| formula | symmetry | method | remark | net magnetic moment [μB/formula unit] |
|---|---|---|---|---|
| hexagonal InSc3 | - | RPBE | - | 1.6 |
| VFe4Pt5 | P4/mmm | HISS | other calculations of this phase find no net moment | 13.99 |